* Ba3O9Sc2Y2 (R-3): DFT (PBE) magnetic moment 0.00 μB per formula unit
* AsLaNiO (P4/nmm): DFT (PBE) magnetic moment per formula unit 0.00 μB
* MgCr2O4 (magnesium chromite) (Fd-3m): r2SCAN+rVV10 magnetic moment 0.00 μB/formula unit
* CCr2Ga2 (P63/mmc): r2SCAN meta-GGA net moment per formula unit 0.00 μB
* Cr3IrV4 (P4/mmm): r2SCAN meta-GGA total spin moment per formula unit 0.68 μB
* Cu3Au-type InLa3: r2SCAN meta-GGA (remark: the magnetic order is undecided) net magnetic moment 0.95 μB/formula unit
* AlC2Ca2Li (Ibam): r2SCAN meta-GGA net moment 0.00 μB/formula unit
* AuBr8CsFe2 (C2/m): r2SCAN+U+rVV10 total magnetic moment 0.00 μB per formula unit